Al3CrO6 (space group R-3)
functional: the RPA on the spins' coupling (on r²SCAN+U's orbitals)
FM stabilisation energy in the random-phase approximation (RPA): -89 meV per magnetic atom